Compound; Symmetry; Functional; Mean atomic volume [A^3/atom]
Hf6CuGa2; P-62m, No. 189; r²SCAN; 19.4